Calculated properties

tetragonal BaC2 (space group I4/mmm) by r2SCAN → cell volume V (Z = 2) 138.8 Å³
K (space group Im-3m) by revPBE+D3 → cell volume V (2 atoms) 144.2 Å³
Bi8Te9 (space group R-3m) by r2SCAN+rVV10 → cell volume V (hexagonal axes, Z = 3) 1783 Å³
Y3ScO6 (space group R-3) by SevenNet-0 (machine-learned potential) → cell volume V (hexagonal axes) 869.9 Å³, number of formula units Z 6, volume per atom 14.50 Å³
Nb4Ru4Ir (space group I4/mmm) by r2SCAN → cell volume V (Z = 2) 281.3 Å³
Na2AgP (space group Cmcm) by HSEsol → cell volume V (16 atoms) 339.0 Å³, volume per atom 21.19 Å³
BaFe2S3 (space group Cmcm) by LDA → cell volume V 437.3 Å³, number of atoms in the cell 24
Ni2AuCd (space group P4/mmm) by HSE06 → cell volume V (Z = 1) 57.23 Å³, volume per atom 14.31 Å³
Sr2SeBr2 (space group C2/m) by vdW-DF3-opt2 → cell volume V (10 atoms) 337.0 Å³, volume per atom 33.70 Å³
M'-LuTaO4 (space group P2/c) by LDA → cell volume V (Z = 2) 137.3 Å³
Y3MgNi2Cu (space group Pmmn) by r2SCAN → cell volume V 294.4 Å³, number of formula units Z 2
LaCu5PO (space group P4/nmm) by r2SCAN+rVV10 → cell volume V (16 atoms) 226.1 Å³, volume per atom 14.13 Å³
HfAu (space group P4/nmm) by r2SCAN → cell volume V (Z = 2) 77.12 Å³
zinc blende BeO by PBEsol → cell volume V (8 atoms) 55.02 Å³
CoAu2Cu3Sn6 (space group P3m1) by PBEsol → cell volume V (Z = 1) 229.9 Å³, volume per atom 19.16 Å³
CoNiGe2 (space group Pmc21) by PET-OMAD-S (machine-learned potential) → cell volume V (Z = 2) 103.1 Å³